Computed values

SrTiO3(100) [Pm-3m] with a BaSrTi2O6(110) [I4mm] [perovskite (100)] overlayer
functional: r2SCAN+rVV10
work of interfacial separation: 2.92 J m⁻²
shortest interfacial contact distance: 1.94 Å
interfacial dipole: 2.90 eV

Sn(100) on a SnO2(110) (rutile structure) substrate
functional: r2SCAN+rVV10
remark: this method failed a lab check: a work of adhesion's change between two substrates
work of separation (WoS): 1.39 J m⁻²
effective work of adhesion min(W_sep, 2γ_metal): 1.19 J m⁻²
wetting angle θ: 0 deg

Ti(0001) on a Re-terminated ReB2(0001) (rhenium diboride structure) substrate
functional: r2SCAN+rVV10
remark: this method failed its lab check
work of separation (WoS): 5.46 J m⁻²
effective work of adhesion min(W_sep, 2γ_metal): 4.81 J m⁻²
wetting angle θ: 0 deg

P-4m2 AlGaAs2(100) [zincblende (110)] on Fm-3m SrF2(110)
functional: r2SCAN+rVV10
work of interfacial separation: 1.14 J m⁻²
shortest interfacial contact distance: 1.81 Å
interfacial dipole: 2.98 eV